Formula & Symmetry & Functional & Result \\
\hline
Ti$_{2}$Pd$_{3}$In$_{2}$ & R$\bar{3}$m & r2SCAN & energy above hull 83 meV/atom; cohesive energy 4.27 eV/atom; states at Fermi level 0.48 per eV per atom; unenhanced Sommerfeld coefficient 7.91 mJ/(mol K²); density 8.49 g/cm³ \\
Cu4AuGe & Imma & r2SCAN & energy above hull 72 meV/atom; cohesive energy 3.77 eV/atom; states at Fermi level 0.31 per eV per atom; unenhanced Sommerfeld coefficient 4.44 mJ/(mol K²); density 10.83 g/cm³; formation energy with spin-orbit coupling 0.039 eV/atom \\
MnPd$_{3}$Au$_{12}$ & P4/mmm & r2SCAN & energy above hull 21 meV/atom; cohesive energy 3.66 eV/atom; states at Fermi level 0.35 per eV per atom; unenhanced Sommerfeld coefficient 13.3 mJ/(mol K²); density 16.84 g/cm³; formation energy with spin-orbit coupling -0.128 eV/atom \\
GaBi & Fmmm & r²SCAN+rVV10 & energy above hull 173 meV/atom; cohesive energy 2.62 eV/atom; states at Fermi level 0.42 per eV per atom; unenhanced Sommerfeld coefficient 1.98 mJ/(mol K²); density 9.00 g/cm³; formation energy with spin-orbit coupling 0.178 eV/atom \\
Y2RuRh & Fm-3m & r2SCAN & energy above hull 9 meV/atom; cohesive energy 5.60 eV/atom; states at Fermi level 0.48 per eV per atom; unenhanced Sommerfeld coefficient 4.52 mJ/(mol K²); density 8.06 g/cm³ \\
Y$_{3}$AlSi$_{3}$ & Cmcm & r2SCAN & energy above hull 0.0 meV/atom; cohesive energy 5.09 eV/atom; states at Fermi level 0.46 per eV per atom; unenhanced Sommerfeld coefficient 7.56 mJ/(mol K²); density 4.32 g/cm³ \\
Ti$_{3}$NbZn$_{8}$ & P3m1 & r2SCAN & energy above hull 21 meV/atom; cohesive energy 2.94 eV/atom; states at Fermi level 0.38 per eV per atom; unenhanced Sommerfeld coefficient 10.8 mJ/(mol K²); density 7.12 g/cm³ \\
PtGeSb & P2$_{1}$/c & r2SCAN & energy above hull 0.0 meV/atom; cohesive energy 4.50 eV/atom; states at Fermi level 0.019 per eV per atom; unenhanced Sommerfeld coefficient 0.12 mJ/(mol K²); density 10.48 g/cm³; formation energy with spin-orbit coupling -0.451 eV/atom \\
Pt8In2P & P4/mmm & r2SCAN & energy above hull 0.0 meV/atom; cohesive energy 5.36 eV/atom; states at Fermi level 0.45 per eV per atom; unenhanced Sommerfeld coefficient 11.7 mJ/(mol K²); density 17.28 g/cm³; formation energy with spin-orbit coupling -0.445 eV/atom \\
Mg$_{8}$Co & I4/mmm & r2SCAN & energy above hull 89 meV/atom; cohesive energy 1.96 eV/atom; states at Fermi level 0.35 per eV per atom; unenhanced Sommerfeld coefficient 7.56 mJ/(mol K²); density 2.28 g/cm³ \\
MgIr$_{4}$ZnGa$_{2}$ & P4/mmm & r2SCAN & energy above hull 0.0 meV/atom; cohesive energy 5.14 eV/atom; states at Fermi level 0.22 per eV per atom; unenhanced Sommerfeld coefficient 4.08 mJ/(mol K²); density 14.99 g/cm³; formation energy with spin-orbit coupling -0.436 eV/atom \\
Heusler ScCo$_{2}$Ga & - & r2SCAN & energy above hull 39 meV/atom; cohesive energy 4.43 eV/atom; states at Fermi level 0.42 per eV per atom; unenhanced Sommerfeld coefficient 3.96 mJ/(mol K²); density 7.27 g/cm³ \\
CoNi2CuAl4 & R-3m & r2SCAN & energy above hull 15 meV/atom; cohesive energy 4.57 eV/atom; states at Fermi level 0.24 per eV per atom; unenhanced Sommerfeld coefficient 4.48 mJ/(mol K²); density 6.04 g/cm³ \\
Ta$_{2}$NbB$_{6}$ & P6/mmm & r2SCAN & energy above hull 44 meV/atom; cohesive energy 7.32 eV/atom; states at Fermi level 0.34 per eV per atom; unenhanced Sommerfeld coefficient 7.20 mJ/(mol K²); density 10.48 g/cm³; formation energy with spin-orbit coupling -0.703 eV/atom \\
Pt3Sn4 & C2/m & r2SCAN & energy above hull 69 meV/atom; cohesive energy 4.77 eV/atom; states at Fermi level 0.30 per eV per atom; unenhanced Sommerfeld coefficient 4.97 mJ/(mol K²); density 12.02 g/cm³; formation energy with spin-orbit coupling -0.438 eV/atom \\
NiAuF & Pmn21 & r2SCAN & energy above hull 266 meV/atom; cohesive energy 3.85 eV/atom; states at Fermi level 0.27 per eV per atom; unenhanced Sommerfeld coefficient 1.89 mJ/(mol K²); density 10.53 g/cm³; formation energy with spin-orbit coupling -0.863 eV/atom \\
CrFe$_{4}$Rh$_{5}$ & P4/mmm & r2SCAN & energy above hull 28 meV/atom; cohesive energy 5.13 eV/atom; states at Fermi level 0.70 per eV per atom; unenhanced Sommerfeld coefficient 16.4 mJ/(mol K²); density 9.71 g/cm³ \\
Sc$_{3}$Ni$_{2}$Al$_{7}$ & R$\bar{3}$m & r2SCAN & energy above hull 50 meV/atom; cohesive energy 4.45 eV/atom; states at Fermi level 0.48 per eV per atom; unenhanced Sommerfeld coefficient 13.4 mJ/(mol K²); density 3.72 g/cm³ \\
CaLa$_{3}$Ag$_{2}$ & Pmc2$_{1}$ & r2SCAN & energy above hull 23 meV/atom; cohesive energy 3.45 eV/atom; states at Fermi level 1.08 per eV per atom; unenhanced Sommerfeld coefficient 15.36 mJ/(mol K²); density 5.97 g/cm³ \\
Y$_{2}$RuSi & Amm2 & r2SCAN & energy above hull 53 meV/atom; cohesive energy 5.46 eV/atom; states at Fermi level 0.54 per eV per atom; unenhanced Sommerfeld coefficient 5.08 mJ/(mol K²); density 5.81 g/cm³ \\
Ba$_{2}$CaPd$_{3}$Bi$_{4}$ & P$\bar{4}$m2 & r²SCAN+rVV10 & energy above hull 57 meV/atom; cohesive energy 3.78 eV/atom; states at Fermi level 0.45 per eV per atom; unenhanced Sommerfeld coefficient 10.6 mJ/(mol K²); density 8.65 g/cm³; formation energy with spin-orbit coupling -0.747 eV/atom \\
cubic Ti$_{3}$Sb & - & r2SCAN & energy above hull 0.0 meV/atom; cohesive energy 4.59 eV/atom; states at Fermi level 0.64 per eV per atom; unenhanced Sommerfeld coefficient 6.00 mJ/(mol K²); density 6.17 g/cm³; formation energy with spin-orbit coupling -0.442 eV/atom \\
Ni$_{2}$Cu$_{3}$In & P6/mmm & r2SCAN & energy above hull 93 meV/atom; cohesive energy 3.88 eV/atom; states at Fermi level 0.47 per eV per atom; unenhanced Sommerfeld coefficient 6.60 mJ/(mol K²); density 8.87 g/cm³ \\
LaIr$_{2}$Zn$_{9}$ & I4$_{1}$/amd & r2SCAN & energy above hull 0.0 meV/atom; cohesive energy 2.98 eV/atom; states at Fermi level 0.41 per eV per atom; unenhanced Sommerfeld coefficient 11.6 mJ/(mol K²); density 9.68 g/cm³; formation energy with spin-orbit coupling -0.354 eV/atom \\